Crystal, Symmetry, Theory, Result
V2O3F3, P1, HSE06 hybrid DFT, sizes of the largest moments within atomic spheres (V) 0.70 μB; sizes of the largest moments within atomic spheres (O) 0.11 μB
RbKIrF6, P312, HSE06 hybrid DFT, sizes of the largest moments within atomic spheres (Ir) 0.55 μB
K5MnCl8, Cmmm, HSE06 hybrid DFT, sizes of the largest moments within atomic spheres (Mn) 3.77 μB
ScIn2VO6, R3, HSE06 hybrid DFT, sizes of the largest moments within atomic spheres (V) 1.56 μB